Computed values

Formula & Space group & System & Method & Remark & Result \\
\hline
Au2Ge2BiSb & Pm & uniaxial strain ε = -1% along [001] & r²SCAN & - & volume 22.7 Å³/atom \\
AuBiIn & F-43m & - & WC & - & density of states within about 0.2 eV of the Fermi level 0.616 states/eV per atom; mean Fermi velocity 7.982 10⁵ m/s \\
Ca3Y3MnSe8 & R-3m & - & r2SCAN+rVV10 & - & electrons per atom (filled shells, Y 4d) 1.9; electrons per atom (filled shells, Mn 3d) 5.3; band centre from the Fermi level (filled shells, Mn 3d) -4.05 eV; electrons per atom (filled shells, Se 4p) 5.0; band centre from the Fermi level (filled shells, Se 4p) -4.08 eV \\
FePt6Au & P4/mmm & - & r²SCAN & - & states at the Fermi level 0.80 per eV per atom \\
Bi4V2O11 & P21/c & - & r²SCAN & - & electrons per atom (filled shells, Bi 6s) 1.8; band centre from the valence band top (filled shells, Bi 6s) -7.84 eV; electrons per atom (filled shells, Bi 6p) 1.3; band centre from the valence band top (filled shells, Bi 6p) -3.35 eV; electrons per atom (filled shells, V 3d) 2.9; band centre from the valence band top (filled shells, V 3d) -3.52 eV \\
Mn2VO4 & Cm & - & r2SCAN+U & - & energy above hull 75 meV/atom; density 4.75 g/cm³ \\
boron disulfide (BS2) & P21/c & hydrogen at an interstitial site (H(i)), under the most favorable growth conditions for the defect & r2SCAN+rVV10 with HSE06 band edges & - & formation energy with Fermi level in mid gap 1.65 eV \\
ZrNiGe2 & P4/nmm & neutral zirconium vacancy (V(Zr)), pure-element reservoirs, 32-atom supercell & r²SCAN & - & formation energy 3.93 eV \\
Heusler FeCo2Ge & Fm-3m & uniaxial strain ε = +0.8% along [111] & DFT-LDA & - & density of states within about 0.2 eV of the Fermi level 1.390 states/eV per atom; mean Fermi velocity 1.875 10⁵ m/s; spin polarisation near the Fermi level -70.27 %; largest spin moment on one atom 2.668 μB \\
Ti2Cu & I4/mmm & (110) surface & r²SCAN & - & work function 4.00 eV \\
α-sodium molybdate & - & for T = 300 K & r²SCAN & - & frequency below which heat is carried in 100 nm grains (50%) 78 cm-1; frequency below which heat is carried in 100 nm grains (90%) 353 cm-1 \\
Y2(SeO3)3 & P-1 & - & HSE & - & calculated band gap 5.53 eV \\
Ba4SbAsI2 & P2/m & - & r2SCAN+rVV10 & - & field gradient Vzz (Sb) 4.75 ×10²¹ V/m²; field gradient's asymmetry (Sb) 0.34; quadrupole coupling size (Sb) 62.4 MHz; highest NQR line (Sb) 18.3 MHz; field gradient Vzz (As) 3.02 ×10²¹ V/m²; field gradient's asymmetry (As) 0.39 \\
ZnTe & P63mc & Al on Zn's site, site 2b at 1/3 2/3 0.75, in the growth that favours it most & r2SCAN+rVV10 with HSE06 band edges & - & formation energy with Fermi level at valence band top (charge +1) -0.83 eV; formation energy with Fermi level at valence band top (charge 0) 1.46 eV; formation energy with Fermi level at valence band top (charge -1) 3.31 eV \\
a-ZrO2–Lu3Ni interface & - & - & r2SCAN with HSE06 band edges & a learned potential made the glass; doubtful & hole barrier 4.32 eV \\
Ti2CoRhAs2 & Pm & - & r2SCAN shifted to the HSE06 gap & - & calculated onset above band gap 0.67 eV; onset of direct absorption at 10 per μm 2.32 eV; direct absorption at 589 nm 3.4 per μm; efficiency of an ideal solar cell 0.5 μm thick by direct absorption 15.3 % \\